Formula & Symmetry & Functional & G0W0 Fermi surface complexity factor for electrons & Electron effective mass m* from single-shot GW along the axis of smallest mass [m_e] & G0W0 electron effective mass along the heaviest direction [m_e] & Assured n-type complexity factor calculated with G0W0 & Assured electron DOS mass m$_{de}$ from one-shot GW [m_e] \\
\hline
Ag2AlBSe4 & I-4 & G0W0 from r2SCAN & 1 & 0.16 & 0.17 & 1 & 0.16 \\